Calculated properties

monoclinic KCr₅S₈ (potassium chromium sulfide) (#12)
functional: DFT-r2SCAN
mean electron mass: 2.00 m_e

tetragonal ThNI (#129)
functional: r2SCAN+rVV10
mean electron mass: 0.80 m_e

Ba4Tb2Cd3S10 (Cmc21)
functional: r2SCAN+rVV10
mean electron mass: 0.52 m_e

tetragonal Zr₂N₂O (#139)
functional: rSCAN
remark: doubtful
mean electron mass: 0.37 m_e

cubic K₂SeBr₆ (#225)
functional: r2SCAN+rVV10
mean electron mass: 0.35 m_e

hexagonal Tl₂TiGe₃O₉ (#176)
functional: DFT-r2SCAN
mean electron mass: 1.10 m_e

rhombohedral Cs₄SrH₆ (cesium strontium hydride) (#167)
functional: r2SCAN+rVV10
mean electron mass: 1.30 m_e

monoclinic Sn₃SiS₄Se₄ (#10)
functional: mBJ
mean electron mass: 0.46 m_e

Ca4GeP4 (P42/nmc)
functional: DFT-r2SCAN
mean electron mass: 0.53 m_e

InGa2Te3 (C2/m)
functional: r2SCAN+rVV10
mean electron mass: 0.31 m_e

trigonal TlNiRhCl₆ (thallium nickel rhodium chloride) (#149)
functional: r2SCAN+U+rVV10
mean electron mass: 2.30 m_e

Sr2UAmO6 (P21/c)
functional: r2SCAN+U
mean electron mass: 5.90 m_e